r2SCAN+rVV10 predicts that CaYbInS4 [Pnma, #62] has a distance to the next valence band of its spin of 0.00 eV.

r2SCAN+U+rVV10 predicts that KMn2VCl8 [C2/m, #12] has a distance to the next valence band of its spin of 0.00 eV.

r2SCAN+U gives RbSrUBr6 [P-31c, #163] a distance to the next valence band of its spin of 0.00 eV and a distance to the valence top of the other spin of 2.54 eV.

r2SCAN+U predicts that usovite-type Ba2CaCoFe2F14 has a distance to the next valence band of its spin of 0.00 eV and a distance to the valence top of the other spin of 0.78 eV.

r2SCAN+U gives LiVPO4 [Cmcm, #63] a distance to the next valence band of its spin of 0.00 eV.

r2SCAN+rVV10 gives Rb2PaBr4Cl2 [C2/m] a distance to the next valence band of its spin of 2.47 eV and a distance to the valence top of the other spin of 2.49 eV.

r2SCAN+U gives AgFeP2O7 [P2_1/c, #14] a distance to the next valence band of its spin of 0.00 eV.

r2SCAN+U predicts that K2FeAlB2P4O16(OH)2 [P1, #1] has a distance to the next valence band of its spin of 0.03 eV.

r²SCAN gives Cu2CdO3 [Pmmn] a distance to the next valence band of its spin of 0.00 eV.

r2SCAN+rVV10 gives K2MnGeTe4 [I-42m, #121] a distance to the next valence band of its spin of 0.01 eV.

r2SCAN+U predicts that Cs4U3Si4O17 [Cm, #8] has a distance to the next valence band of its spin of 0.28 eV and a distance to the valence top of the other spin of 2.31 eV.

r²SCAN gives Sr3IrO6 [P2_1/c, #14] a distance to the next valence band of its spin of 0.05 eV.

r2SCAN+rVV10 gives Fr2ReBr6 [Fm-3m, #225] a distance to the next valence band of its spin of 0.09 eV.

r2SCAN+rVV10 predicts that C12H24CoN18O10 [P-1, #2] has a distance to the next valence band of its spin of 0.02 eV and a distance to the valence top of the other spin of 0.67 eV.

r2SCAN+U predicts that tetragonal RbCrF3 perovskite [I4/mcm] has a distance to the next valence band of its spin of 0.07 eV.

r2SCAN+U+rVV10 predicts that K2MnBr4 [P21/m] has a distance to the next valence band of its spin of 0.00 eV.